| crystal | symmetry | method | remark | result |
|---|---|---|---|---|
| FeNF₃ | R3̄m | r2SCAN+U | - | cell volume (hexagonal axes) 842.4 Å³; number of formula units Z 12 |
| YAgTa2Te6 | P-1 | r2SCAN+rVV10 | - | cell volume 1697 Å³; number of atoms in the cell 60 |
| SrZrO3 | R-3c | DFT (r2SCAN) | - | cell volume (hexagonal axes, 30 atoms) 418.5 Å³; volume per atom 13.95 Å³ |
| TiO | P-6m2 | GFN1-xTB (tight binding) | - | cell volume (2 atoms) 20.70 Å³ |
| chalcopyrite InCuSe₂ | - | PET-OMat-S (machine-learned potential) | - | cell volume 405.8 Å³; number of atoms in the cell 16; volume per atom 25.36 Å³ |
| PtVGeSi | P4mm | r2SCAN+rVV10 | - | cell volume (Z = 1) 57.41 Å³ |
| W₂TaTi | P4/mmm | EAM (force field) | - | cell volume 66.74 Å³; number of formula units Z 1 |
| Ti₂CaPbO₆ | Cmcm | revPBE | - | cell volume 488.8 Å³; number of atoms in the cell 40 |
| Ta₂SrLi₂Te₇ | I4/mmm | DFT-PBEsol | - | cell volume 655.0 Å³; number of atoms in the cell 24 |
| PdRuHf₂P₂ | Pmm2 | MACE-MPA-0 (machine-learned potential) | - | cell volume (6 atoms) 106.4 Å³; volume per atom 17.73 Å³ |
| SrMgAu2Ga2 | P-3m1 | vdW-DF-cx | - | cell volume (6 atoms) 128.4 Å³ |
| MoW₃ | Pm3̄n | DFT-PBEsol | - | cell volume 126.8 Å³; number of atoms in the cell 8 |
| Fe2Co3Ga | P-3m1 | DFT (r2SCAN) | - | cell volume (12 atoms) 137.0 Å³ |
| Mo3Zn | Pm-3n | DFT (r2SCAN) | - | cell volume 119.8 Å³; number of formula units Z 2; volume per atom 14.97 Å³ |
| Fe₃Cr | Pm3̄n | PET-OMat-S (machine-learned potential) | - | cell volume 93.75 Å³; number of atoms in the cell 8 |
| RuTa3 | P21/m | DFT-PBEsol | doubtful: it relaxed to a cell whose proportions differ from the given one's by over 8% | cell volume 132.4 Å³; number of formula units Z 2 |